DFT results

At the optB88-vdW level, 3C-SiC (F-43m) shows a formation energy of -0.2 eV/atom. Experimentally, SiC (F-43m) has a formation enthalpy of -0.347 eV/atom (cubic, 298 K).
At the HSE06 level, ScB4N5 (I-4) shows a formation energy of -1.0 eV/atom.
At the r²SCAN level, YRh(BO3)2 (R-3) shows a formation energy of -2.5 eV/atom.
At the r²SCAN level, a random solid solution of NiAlSc (Sc fraction 0.5) (Pm-3m) shows a formation energy of -0.5 eV/atom.
According to HSE06, ZrTi2PdO (I4/mcm) (remark: doubtful: it includes the strain energy of another functional's geometry) has a formation energy of -1.4 eV/atom.
At the r²SCAN level, Ca4Pt3 (R-3m) shows a formation energy of -0.9 eV/atom.
According to r2SCAN+D3(BJ), Mg3H4Si2O9 (P31m) has a formation energy of -2.5 eV/atom. In the lab, Mg3H4Si2O9 (phase not stated) shows a formation enthalpy of -4361.7 kJ/mol (298 K).
At the r²SCAN level, Mg2Zr2CoPdIn2 (P-4m2) shows a formation energy of -0.3 eV/atom.
According to r²SCAN, beta-strontium cyanamide has a formation energy of -1.0 eV/atom. In experiments on SrCN2 (phase not stated), the formation enthalpy is -72.5 kcal/mol (298 K).
At the r2SCAN+D3(BJ) level, P2Te2S (R-3m) shows a formation energy of 0.1 eV/atom.
At the r²SCAN level, Ti2CuSi4 (Cmcm) shows a formation energy of -0.5 eV/atom.
At the r2SCAN+rVV10 level, Ge2TeS6 (P21) shows a formation energy of -0.2 eV/atom.
According to r2SCAN+rVV10, C18H32CuN2O16 (P-1) has a formation energy of -0.6 eV/atom.
According to r2SCAN+rVV10, LiPu3Br8 (R-3m) has a formation energy of -1.8 eV/atom.
According to r²SCAN, Ac2Ir5B4 (Fmmm) has a formation energy of -0.7 eV/atom.
At the r2SCAN+rVV10 level, RaGdCl5 (C2/c) shows a formation energy of -2.8 eV/atom.
At the r²SCAN level, HfTa2N (P4/nmm) shows a formation energy of -0.9 eV/atom.
At the r²SCAN level, Ba2SrIn3 (Cmmm) shows a formation energy of -0.5 eV/atom.
According to LDA, Zr3Se5Te (P3m1) (remark: doubtful: it includes the strain energy of another functional's geometry) has a formation energy of -1.3 eV/atom.
According to HSE06, CaLu2Ru (P4/mmm) has a formation energy of -0.4 eV/atom.
At the HSE06 level, KBaSb (F-43m) shows a formation energy of -0.9 eV/atom.
At the r²SCAN level, La3Ru (Pnma) shows a formation energy of -0.2 eV/atom.
According to HSE06, AuZn2Ge (P63/mmc) has a formation energy of 0.1 eV/atom.
According to rev-vdW-DF2, ReCl3 (R-3m) has a formation energy of -0.8 eV/atom. In experiments on it, the formation enthalpy is -264 kJ/mol, or -0.684 eV/atom (298 K).
According to r²SCAN, PbAtI (Cm) (remark: doubtful: it includes the strain energy of another functional's geometry) has a formation energy of -0.9 eV/atom.
At the r2SCAN+rVV10 level, NaAg3Ti2Se6 (P1) shows a formation energy of -0.8 eV/atom.
At the r²SCAN level, YbPdAl2 (Cmcm) shows a formation energy of -0.8 eV/atom.
At the r²SCAN level, a random solid solution of Sn(O0.979Te0.021)2 (P42/mnm) shows a formation energy of -1.8 eV/atom.
At the r²SCAN level, MgZrN2 (I41/amd) shows a formation energy of -1.6 eV/atom.
At the PET-OMat-S (machine-learned potential) level, GaAlNP (P3m1) shows a formation energy of -0.4 eV/atom.
At the r²SCAN level, MgTi4N5 (I4/m) shows a formation energy of -1.8 eV/atom.
According to r2SCAN+rVV10, Ba8As5At (I-4) has a formation energy of -1.5 eV/atom.